- Cr1 Na2 O8 V3 [P1]: PBE+U unit-cell volume (Z = 1) 169.0 Å³
- I2 Mg1 [P6_3mc]: DFT (LDA) volume of the unit cell (Z = 2) 192.8 Å³
- Bi1 In1 S3 [P2_1/m]: r2SCAN+rVV10 unit cell volume 248.4 Å³, number of formula units Z 2, volume per atom 24.84 Å³
- Al1 O6 Y3 [Cmc2_1]: DFT (r2SCAN) volume of the unit cell 521.6 Å³, number of atoms in the cell 40
- Ac1 Na1 S2 [R-3m]: r2SCAN+rVV10 unit cell volume (hexagonal axes) 323.4 Å³, number of atoms in the cell 12
- Pb1 S2 Zn1 [P3m1]: r2SCAN+rVV10 volume of the conventional unit cell 102.8 Å³, number of formula units Z 1, volume per atom 25.70 Å³
- AuBr [I41/amd]: DFT (PBEsol) cell volume V (16 atoms) 445.2 Å³
- Y3AlN [Pm-3m]: DFT (r2SCAN) unit-cell volume (Z = 1) 108.4 Å³
- LuBi2O4Cl [P4/mmm]: MACE-MPA-0 (machine-learned potential) conventional cell volume (Z = 1) 134.9 Å³
- Hg1 Zn3 [Pnma]: DFT (r2SCAN) cell volume V 280.8 Å³, number of formula units Z 4, volume per atom 17.55 Å³
- Be2 S1 Se2 Zn1 [Cmc2_1]: DFT (PBEsol) cell volume 420.7 Å³, number of atoms in the cell 24
- Li2BaGa2 [I4/mmm]: DFT (PBEsol) volume of the conventional unit cell 234.5 Å³, number of formula units Z 2
- Hf2 Zn3 [Cmcm]: DFT (r2SCAN) unit cell volume (Z = 4) 343.6 Å³
- Fe5 Pd1 Pt4 [P2/m]: DFT (r2SCAN) unit-cell volume (10 atoms) 138.7 Å³, volume per atom 13.87 Å³
- ordered Zr0.5Ti0.5NiGe2 [P4mm]: DFT (r2SCAN) unit cell volume (8 atoms) 122.6 Å³
- Ni3 Sc4 Si1 [Pmm2]: DFT (r2SCAN) volume of the unit cell (8 atoms) 135.1 Å³
- Ni8Rh15TiO32 [Cm]: r2SCAN+U unit cell volume 1231 Å³, number of atoms in the cell 112
- AlInPAs [R3m]: PET-OMat-S (machine-learned potential) unit cell volume (hexagonal axes) 298.9 Å³, number of atoms in the cell 12
- cubic Laves phase SrPd2 [Fd-3m]: DFT (PBE) volume of the conventional unit cell (24 atoms) 499.5 Å³
- Cs2 Hf1 O3 [Cmcm]: DFT (r2SCAN) unit-cell volume 516.7 Å³, number of atoms in the cell 24
- B2 Ba1 O6 Si1 [R-3c]: DFT (r2SCAN) unit cell volume (hexagonal axes, Z = 6) 660.0 Å³
- Co1 Ge1 Si1 [P6_3/mmc]: DFT (PBEsol) cell volume V (6 atoms) 84.89 Å³, volume per atom 14.15 Å³
- B2 V3 [P4/mbm]: PET-OMat-S (machine-learned potential) conventional cell volume (Z = 2) 98.96 Å³
- Al1 H1 Se1 [P1]: DFT (LDA) (remark: doubtful: the cell isn't fully relaxed) cell volume V 119.5 Å³, number of formula units Z 2
- PdTa2S4Se2 [C2/m]: PBE+D3(BJ) volume of the conventional unit cell (Z = 2) 351.2 Å³
- Al1 Na1 S2 [Pna2_1]: r2SCANh cell volume V 365.1 Å³, number of atoms in the cell 16
- L12 FePd3 [Pm-3m]: DFT (r2SCAN) cell volume 57.52 Å³, number of atoms in the cell 4, volume per atom 14.38 Å³
- Ag5 Cd1 [C2/m]: MACE-MPA-0 (machine-learned potential) conventional cell volume 221.5 Å³, number of formula units Z 2
- Ga1 Hf1 Zr4 [P4/mmm]: PET-OMAD-S (machine-learned potential) (remark: doubtful: it relaxed to a cell whose proportions differ from the given one's by over 8%) volume of the conventional unit cell (Z = 1) 125.2 Å³
- ordered In0.25Ga0.25Al0.5Sb0.75As0.25 [Cm]: PET-OMat-S (machine-learned potential) unit-cell volume 477.1 Å³, number of atoms in the cell 16, volume per atom 29.82 Å³
- HfTiO4 [P21212]: DFT (r2SCAN) unit cell volume (12 atoms) 134.8 Å³
- Ir2RhCo3 [P3m1]: DFT (r2SCAN) unit cell volume (Z = 1) 76.52 Å³